Computed values

La₄SnBi₂ (I-42d)
functional: r²SCAN+rVV10
energy above hull: 7 meV/atom
cohesive energy: 4.71 eV/atom
states at Fermi level: 0.78 per eV per atom
unenhanced Sommerfeld coefficient: 12.95 mJ/(mol K²)
density: 7.63 g/cm³
formation energy with spin-orbit coupling: -1.061 eV/atom

YC (Fm-3m)
functional: r²SCAN, quasi-harmonic to first order, at constant pressure, with the electrons' part, if any
heat capacity at constant pressure at 300 K by r2SCAN: 45.4 J/(mol K)

In₂PdAu₃Sn₃ (P3m1)
functional: PBEsol+DMFT
electronic heat capacity coefficient γ: 7.533 mJ/(mol K²)

Rh₃Te₄ (C2/m)
functional: r²SCAN
energy above hull: 0.0 meV/atom
cohesive energy: 4.06 eV/atom
states at Fermi level: 0.41 per eV per atom
unenhanced Sommerfeld coefficient: 6.79 mJ/(mol K²)
density: 8.75 g/cm³
formation energy with spin-orbit coupling: -0.420 eV/atom